Calculated properties

crystal; symmetry; theory; shear modulus G [GPa]; Young modulus [GPa]
Co5Si9P; I-4, no. 82; DFT-r2SCAN; 78; 206